| Crystal | Space group | Method | Result |
|---|---|---|---|
| PuSn2F8 | C2/m | r²SCAN+rVV10 | theoretical min. direct gap 0.99 eV; theoretical band gap with SOC 1.11 eV |
| Mn2SnF8 | #12 | HSE06 | theoretical min. direct gap 4.01 eV; theoretical band gap with SOC 3.99 eV |
| SrScRhS4 | R3m | r2SCAN | theoretical min. direct gap 1.43 eV |
| Ag2Cr3NbS8 | #17 | HSE06 | theoretical min. direct gap 0.68 eV |